First-principles data

At the vdW-DF-cx level, SnSi5C2 (Pmm2) (+3.6% shear strain between [010] and [100]) shows a density of states N(E) averaged over approximately E$_F$ ± 0.2 eV of 0.290 states/eV per atom, a total energy per atom referenced to zero strain of 3.535 meV atom⁻¹ and a shear stress σ$_s$ of 2.100 GPa. At the r2SCAN+rVV10 level, Ba4Ga (I4/m) shows a density of states N(E) averaged over approximately E$_F$ ± 0.2 eV of 0.828 states/eV per atom. According to PBEsol+SOC, Pd2AuZn3 (P4/mmm) (at 2.5 GPa) has a density of states N(E) averaged over approximately E$_F$ ± 0.2 eV of 0.299 states/eV per atom. According to WC, CuPd (P3m1) has a density of states N(E) averaged over approximately E$_F$ ± 0.2 eV of 0.596 states/eV per atom and a mean Fermi velocity ⟨v$_F$⟩ of 5.221 10⁵ m/s. According to DFT (LDA), Sc$_3$Ir$_2$Hg$_3$ (P-62m) has a density of states N(E) averaged over approximately E$_F$ ± 0.2 eV of 0.647 states/eV per atom. At the DFT-PBEsol level, K$_2$Ag$_2$CuPdS$_4$ (Cm) (remark: doubtful: the cell's symmetry or starting geometry may have kept it from a lower structure) shows a density of states N(E) averaged over approximately E$_F$ ± 0.2 eV of 0.303 states/eV per atom. According to MS0, ScRh$_2$NiB (P4/mmm) has a density of states N(E) averaged over approximately E$_F$ ± 0.2 eV of 0.057 states/eV per atom. At the DFT-r2SCAN level, HfNb2 (Cmmm) shows a density of states N(E) averaged over approximately E$_F$ ± 0.2 eV of 1.248 states/eV per atom. At the DFT-PBEsol level, GaBNSb (P3m1) ((0001) in-plane biaxial strain of +1.2%) shows a density of states N(E) averaged over approximately E$_F$ ± 0.2 eV of 0.138 states/eV per atom, a directionally averaged resistivity–mean free path product of 38.48 10⁻¹⁶ Ω m², a ρλ perpendicular to the c-axis of 31.09 10⁻¹⁶ Ω m², a total energy per atom referenced to zero strain of 3.621 meV atom⁻¹, a direction-averaged in-plane stress σ$_{ip}$ (positive for tension) of 3.143 GPa and a mean Fermi velocity ⟨v$_F$⟩ of 3.984 10⁵ m/s. According to DFT-PBEsol, ErCoIr$_4$ (Cmmm) (P = 10 GPa) has a density of states N(E) averaged over approximately E$_F$ ± 0.2 eV of 1.614 states/eV per atom, a spin polarization near E$_F$ of -20.34 % and a maximum spin magnetic moment on a single atom of 2.625 μB. According to DFT-r2SCAN, ZrPt$_8$ (I4/mmm) (lattice parameters set to WPt$_8$ values) has a density of states N(E) averaged over approximately E$_F$ ± 0.2 eV of 0.847 states/eV per atom. According to DFT-HSE06, LuPdCuSn (F-43m) has a density of states N(E) averaged over approximately E$_F$ ± 0.2 eV of 0.238 states/eV per atom, a mean Fermi velocity ⟨v$_F$⟩ of 7.850 10⁵ m/s, a G$_{VRH}$ of 31.29 GPa, an aggregate Young's modulus Y (VRH) of 85.66 GPa, a second-order elastic constant C$_{11}$ of 129.2 GPa and a second-order elastic constant C$_{12}$ of 98.77 GPa.